Simulation summary

r²SCAN gives AgZnIn₂ in Amm2 a convex hull distance ΔE_hull of 65 meV per atom, a cohesive energy of 2.27 eV/atom, a density of states at the Fermi level of 0.30 per eV per atom, a bare electronic specific heat coefficient γ of 2.88 mJ/(mol K²) and a density of 8.02 g/cm³.